When NaLi2O3 in R32 is calculated with MACE-MPA-0 (machine-learned potential), the E$_{f}$ is -1.28 eV atom⁻¹.

We ran MS2 on B20 FeGe in P213 and found that its E$_{f}$ is -0.14 eV atom⁻¹.

When KB3O5 in P21/c is calculated with r2SCAN meta-GGA, the E$_{f}$ is -2.58 eV atom⁻¹. In the lab, K2B6O10 (phase not stated) shows a formation enthalpy of -1107.4 kcal/mol, or -2.6679 eV/atom (polycrystal, 298 K, solution calorimetry).

When CdAl4As4S in R3m is calculated with DFT-LDA (remark: doubtful: it includes the strain energy of another functional's geometry), the E$_{f}$ is -0.55 eV atom⁻¹.

When trigonal BeAs$_{2}$O$_{6}$ in No. 162 is calculated with HSE06 hybrid DFT, the E$_{f}$ is -1.34 eV atom⁻¹.

We ran PET-MAD-S 1.6 (machine-learned potential) on rhombohedral AlY$_{2}$ScN$_{4}$ in No. 166 and found that its E$_{f}$ is -1.78 eV atom⁻¹.

When hexagonal Mn$_{3}$N in No. 187 is calculated with RPA@PBEsol (remark: doubtful: it includes the strain energy of another functional's geometry), the E$_{f}$ is -0.20 eV atom⁻¹. In the lab, Mn3N (phase not stated) shows a formation enthalpy of -31.2 kcal/mol (298 K).

We ran HSE06 hybrid DFT on rhombohedral NbYN$_{2}$ in No. 166 and found that its E$_{f}$ is -1.45 eV atom⁻¹.

We ran WC on monoclinic Bi$_{3}$SbO$_{2}$S$_{4}$ in No. 8 and found that its E$_{f}$ is -0.70 eV atom⁻¹.

When rhombohedral magnesium aluminate (MgAl$_{2}$O$_{4}$) in No. 160 is calculated with SCAN (remark: doubtful: it includes the strain energy of another functional's geometry), the E$_{f}$ is -3.32 eV atom⁻¹. When MgAl2O4 (Fd-3m) is measured, the formation enthalpy is -2299.9 kJ/mol (298 K).

When ScAu3Al2 in P4/mmm is calculated with HSE06 hybrid DFT (remark: doubtful: it includes the strain energy of another functional's geometry), the E$_{f}$ is -0.54 eV atom⁻¹.

We ran PBE+D3 on monoclinic InSb$_{2}$S$_{4}$Cl in No. 12 and found that its E$_{f}$ is -0.55 eV atom⁻¹.

We ran r2SCAN+rVV10 on monoclinic BiAcTl$_{2}$S$_{4}$ in No. 10 and found that its E$_{f}$ is -1.10 eV atom⁻¹.

We ran r2SCAN+rVV10 on orthorhombic Sn$_{4}$Ni in No. 68 (without spin polarization) and found that its E$_{f}$ is -0.05 eV atom⁻¹.

When orthorhombic CaSr$_{2}$Se$_{3}$ in No. 71 is calculated with r2SCAN+rVV10, the E$_{f}$ is -2.36 eV atom⁻¹.

We ran r2SCAN meta-GGA on monoclinic Ag$_{2}$LaBa$_{2}$ in No. 11 and found that its E$_{f}$ is -0.21 eV atom⁻¹.

When orthorhombic CoScSi in No. 62 is calculated with GGA-PBEsol, the E$_{f}$ is -0.91 eV atom⁻¹.

When monoclinic SnAl$_{7}$Ir$_{2}$Ba$_{2}$ in No. 10 is calculated with HSE06 hybrid DFT, the E$_{f}$ is -0.54 eV atom⁻¹.

When tetragonal NpNdO$_{2}$I$_{2}$ in No. 99 is calculated with r2SCAN+rVV10, the E$_{f}$ is -2.82 eV atom⁻¹.

We ran SevenNet-0 (machine-learned potential) on trigonal GaB$_{2}$NSb$_{2}$ in No. 156 and found that its E$_{f}$ is 0.13 eV atom⁻¹.

We ran r2SCAN+U on NiCr2O7 in P21/c and found that its E$_{f}$ is -1.54 eV atom⁻¹.

When tetragonal Cu$_{2}$ScLuO$_{2}$Se$_{2}$ in No. 99 is calculated with HSE06 hybrid DFT, the E$_{f}$ is -2.06 eV atom⁻¹.

When BaLuAuTe3 in Cmcm is calculated with optPBE-vdW, the E$_{f}$ is -1.22 eV atom⁻¹.

When Mn16SiGe in C2/m is calculated with r2SCAN meta-GGA, the E$_{f}$ is 0.38 eV atom⁻¹.

When rhombohedral ZnCo$_{2}$Ba$_{2}$ in No. 166 is calculated with SevenNet-0 (machine-learned potential) (remark: doubtful: it relaxed to a cell whose proportions differ from the given one's by over 8%), the E$_{f}$ is -0.05 eV atom⁻¹.

When monoclinic Ir$_{8}$In$_{7}$Rb$_{15}$O$_{30}$ in No. 12 is calculated with r2SCAN meta-GGA, the E$_{f}$ is -1.36 eV atom⁻¹.

When hexagonal SnGe in No. 194 is calculated with GGA-PBEsol, the E$_{f}$ is 0.03 eV atom⁻¹.

When tetragonal AuK$_{2}$H$_{5}$ in No. 107 is calculated with r2SCAN meta-GGA, the E$_{f}$ is -0.22 eV atom⁻¹.

We ran r2SCAN meta-GGA on trigonal TiNb$_{2}$Ba$_{3}$O$_{9}$ in No. 164 and found that its E$_{f}$ is -3.28 eV atom⁻¹.

When Ti6Ni7Ga16N in Fm-3m is calculated with r2SCAN meta-GGA, the E$_{f}$ is -0.54 eV atom⁻¹.

We ran r2SCAN+rVV10 on GeTa2Te6 in C2/c and found that its E$_{f}$ is -0.26 eV atom⁻¹.

When La6Co2Ni in P-31m is calculated with r2SCAN meta-GGA (remark: doubtful: it includes the strain energy of another functional's geometry), the E$_{f}$ is -0.03 eV atom⁻¹.